Computed values

HfZr7 (Immm); r2SCAN; total spin moment per formula unit: 0.00 μB
LiCuMn5Te8 (P3m1, trigonal); r2SCAN (remark: the magnetic order is undecided); magnetic moment per formula unit: 21.02 μB
Sr2TeF2 (P-3m1); r2SCAN; total magnetic moment per formula unit: 0.00 μB
Cu2Fe3O5 (C2/m); r2SCAN+U; total spin moment per formula unit: 0.00 μB
YSc3O6 (Ia-3); HSE06; magnetic moment: 0.00 μB per formula unit
IrCu3 (Pmmn, orthorhombic); r2SCAN; net moment: 0.00 μB/formula unit
YZr2Re (Fm-3m, cubic); r2SCAN; net moment: 0.00 μB per formula unit
TlBi2FeO6 (P21/c); r2SCAN+U; net magnetic moment: 0.00 μB per formula unit
Ba3Al2P4 (Pnma); r2SCAN+rVV10; magnetic moment: 0.00 μB/formula unit
Ag2CdSnSe2S2 (C2, monoclinic); HSE06+D3; magnetic moment per formula unit: 0.00 μB
CaGaN (P4/nmm, tetragonal); optB86b-vdW; magnetic moment per formula unit: 0.00 μB
Zn2Sn2AsP3 (P3m1, trigonal); r2SCAN; magnetic moment per formula unit: 0.00 μB
garnet-type Ca3In2Ge3O12; r2SCAN; total magnetic moment: 0.00 μB/formula unit
chromium monosulfide (CrS) (C2/c, monoclinic); r2SCAN (remark: in its own antiferromagnetic order); magnetic moment: 0.00 μB/formula unit
GaVS2Se2 (Pm); PBE+D3(BJ); net moment: 0.28 μB per formula unit
CsB2F7 (Pc, monoclinic); r2SCAN0; magnetic moment per formula unit: 0.00 μB
CaTi2N3 (P-3m1, trigonal); r2SCAN+rVV10; total magnetic moment: 0.00 μB/formula unit
PuTaO6 (C2/m, monoclinic); r2SCAN; magnetic moment: 0.00 μB per formula unit
CrMoFe2As4 (Pm, monoclinic); vdW-DF2 (remark: another spin order may be lower); total spin moment per formula unit: 5.48 μB
Gd7Pd3 (P63mc, hexagonal); r2SCAN; total spin moment: 55.07 μB/formula unit
Zr2VSe4 (C2/m, monoclinic); r2SCAN; total magnetic moment per formula unit: 0.00 μB
In4GeTe3Se (Pa-3, cubic); r2SCAN+rVV10; magnetic moment: 0.00 μB/formula unit
ReOF4 (C2/c); r2SCAN (remark: other calculations of this phase find no net moment); net magnetic moment: 1.00 μB/formula unit
La4IrO7 (C2/m); r2SCAN (remark: the magnetic order is undecided); magnetic moment: 0.33 μB/formula unit